Calculations on BaCd2O3 (P-3m1, no. 164) with DFT (r2SCAN) yield a cell volume V (Z = 1) of 92.33 Å³ and a volume per atom of 15.39 Å³.
Calculations on RuPdNi2Ge4 (Pm, no. 6) with DFT (LDA) yield a unit cell volume (8 atoms) of 111.8 Å³ and a volume per atom of 13.98 Å³.
Calculations on U2Ru3Pt3 (Pmmm, no. 47) with DFT (r2SCAN) yield a unit cell volume of 132.0 Å³ and a number of formula units Z of 1.
Calculations on Zn3S2Se (R3m, no. 160) with DFT-PBEsol yield a unit-cell volume (hexagonal axes) of 364.2 Å³, a number of atoms in the cell of 18 and a volume per atom of 20.23 Å³.
Calculations on Sc3Zr2Co2 (C2/m, no. 12) with DFT-PBEsol yield a volume of the unit cell of 262.4 Å³ and a number of atoms in the cell of 14.
Calculations on Al4P2AsSb (I-4) with DFT-PBEsol yield a volume of the conventional unit cell of 367.4 Å³, a number of formula units Z of 2 and a volume per atom of 22.96 Å³.
With DFT-PBEsol, we obtain for cubic perovskite CaNbO3 (Pm-3m) a conventional cell volume (5 atoms) of 62.81 Å³.
With DFT (r2SCAN), we obtain for HfAuIn (P-6m2, no. 187) a unit cell volume of 59.84 Å³ and a number of formula units Z of 1.
With MACE-MPA-0 (machine-learned potential), we obtain for ScInN2 (P4/nmm, no. 129) a cell volume of 98.25 Å³, a number of atoms in the cell of 8 and a volume per atom of 12.28 Å³.
Calculations on Sm5TaMoO12 (C2, no. 5) with DFT (r2SCAN) yield a conventional cell volume (38 atoms) of 540.0 Å³.
Calculations on rutile-type silica with rev-vdW-DF2 yield a unit-cell volume (6 atoms) of 48.00 Å³ and a volume per atom of 8.000 Å³.
Calculations on CsAg2Fe2F7 (I4/mmm, no. 139) with PBE+U yield a unit cell volume of 377.0 Å³ and a number of formula units Z of 2.
With PET-OMat-S (machine-learned potential), we obtain for CoNi3Al4 (Im-3m, no. 229) a conventional cell volume of 191.1 Å³, a number of formula units Z of 2 and a volume per atom of 11.94 Å³.
Calculations on SnGeO4 (P2/c, no. 13) with rigid-ion Morse (force field) yield a volume of the conventional unit cell of 126.3 Å³ and a number of formula units Z of 2.
With hybrid DFT (HSE06), we obtain for cubic barium stannate (Pm-3m, no. 221) a conventional cell volume of 70.01 Å³, a number of atoms in the cell of 5 and a volume per atom of 14.00 Å³.
Calculations on SrNi4As2 (R-3m, no. 166) with DFT (r2SCAN) yield a unit cell volume (hexagonal axes) of 325.5 Å³ and a number of atoms in the cell of 21.
Calculations on LiZnP (F-43m) with vdW-DF3-opt2 yield a unit-cell volume (Z = 4) of 186.1 Å³.
With SCAN+rVV10, we obtain for Hf3N2 (C2/m, no. 12) a unit cell volume of 135.1 Å³ and a number of formula units Z of 2.
Calculations on hexagonal diamond Si (P63/mmc) with GFN1-xTB (tight binding) yield a unit cell volume of 88.10 Å³ and a number of atoms in the cell of 4.
With DFT-PBE, we obtain for LiCo3C (Pm-3m, no. 221) a volume of the conventional unit cell of 51.32 Å³, a number of formula units Z of 1 and a volume per atom of 10.26 Å³.
Calculations on Mg5Rh6Ga (Immm, no. 71) with DFT (r2SCAN) yield a unit-cell volume (24 atoms) of 347.5 Å³.
With DFT (r2SCAN), we obtain for La4NiOs7 (R-3m) a volume of the unit cell (hexagonal axes, 36 atoms) of 681.5 Å³.
With r2SCAN+rVV10, we obtain for CdAl2SiN4 (Pc, no. 7) a conventional cell volume of 177.3 Å³ and a number of formula units Z of 2.
Calculations on Ba2U3S8 (C2/m) with r2SCAN+rVV10 yield a volume of the unit cell of 796.6 Å³ and a number of atoms in the cell of 26.
Calculations on Ag2HfWO6 (R3, no. 146) with CHGNet 0.3.0+D3(BJ) (machine-learned potential) yield a volume of the conventional unit cell (hexagonal axes) of 411.4 Å³ and a number of formula units Z of 3.
Calculations on Nb15TcC16 (Im-3m, no. 229) with DFT (r2SCAN) yield a cell volume V of 714.9 Å³ and a number of atoms in the cell of 64.
Calculations on 2H-tungsten disulfide (P6_3/mmc, no. 194) with optB88-vdW yield a volume of the unit cell (Z = 2) of 110.6 Å³.
With DFT-PBEsol, we obtain for Sc2CoSiN4 (P-6m2, no. 187) a cell volume V (Z = 1) of 90.07 Å³.
With DFT (r2SCAN), we obtain for NbSiO4 (I4/mcm, no. 140) a cell volume of 225.4 Å³, a number of formula units Z of 4 and a volume per atom of 9.390 Å³.
Calculations on CuGeTeCl (P3m1, no. 156) with DFT (r2SCAN) yield a volume of the unit cell (4 atoms) of 101.0 Å³.
Calculations on Ge3Si5 (R3m) with DFT-PBEsol yield a conventional cell volume (hexagonal axes, 24 atoms) of 503.3 Å³.
Calculations on Pd6BiSb (P4/mmm, no. 123) with DFT (r2SCAN) yield a unit-cell volume of 134.3 Å³ and a number of atoms in the cell of 8.